DFT results

crystal, space group, method, volume [A^3/atom]
HfNi₂Si₂, I4/mmm, DFT (LDA), 12.9